Calculated properties

Eu₂MgH₆ (P-3m1, no. 164) was studied in r2SCAN (remark: has imaginary modes), where its minimum phonon frequency (negative if imaginary) equals -329 cm-1 and its upper limit of the phonon spectrum equals 1331 cm-1.